First-principles data

DFT (r2SCAN) gives CuAgSn in Immm an ε_1 at 633 nm of -21 and an imaginary part of the dielectric function at 633 nm of 9.8. DFT (r2SCAN) predicts that MnRh2Ir8 in C2/m has a Drude plasma frequency of 4.83 eV, a Fermi-surface rms average of v_F of 3.69 ×10⁵ m/s, an electrical resistivity times electron MFP of 8.53 ×10⁻¹⁶ Ω m², a minimum plasma frequency of 4.36 eV, a highest plasma frequency ω_p in any direction of 5.26 eV and a resistivity × MFP along the best axis of 7.23 ×10⁻¹⁶ Ω m². hybrid DFT (HSE06) gives Cr2TiTe4 in Cm a theoretical E_g (one spin channel) of 1.09 eV. DFT (r2SCAN) gives LaBi3Te6 in P21/m a mass density of 6.92 g/cm^3, an energy relative to the most stable decomposition products of 23 meV atom⁻¹ and a cohesive energy of the solid of 3.09 eV/atom. hybrid DFT (HSE06) gives HfAuAl in F-43m a theoretical E_g (direct) of 1.13 eV, a theoretical E_gap with SO coupling of 0.86 eV and a theoretical minimum direct band gap with spin-orbit coupling of 1.18 eV. DFT (r2SCAN) predicts that BeScAlTiO6 in P212121 has a cell volume per atom of 9.7 Å3/atom. r2SCAN+rVV10 predicts that LiMgIn3As4 in P-4m2 has a theoretical bandgap of 0.50 eV. r2SCAN+D4 gives Ga4AsSb3 in Pmm2 a cell volume per atom of 26.9 Å3/atom.